When PbSi4C4Sn (Cm) is calculated with r2SCAN meta-GGA, the conventional cell volume is 275.7 Å³ and the number of atoms in the cell is 20.
We ran DFT (PBEsol) on MgGa2SiO6 (I4/m) and found that its conventional cell volume is 190.9 Å³ and its number of formula units Z is 2.
When HfPd (P4/nmm) is calculated with DFT (PBEsol), the conventional cell volume is 70.90 Å³ and the number of formula units Z is 2.
We ran SCAN+rVV10 on Hf3NbC2Si2 (P3m1) and found that its conventional cell volume (Z = 1) is 117.9 Å³.